Calculated properties

## Zr₃TaS₈ (space group R3̄m)
r²SCAN+rVV10 results
compression modulus: 40 GPa